{"formula": "CuP2MoSe6", "sg": "C2/c", "xc": "optPBE-vdW", "remark": "doubtful: it includes the strain energy of another functional's geometry", "energy relative to the C2 order [meV/atom]": 0.034}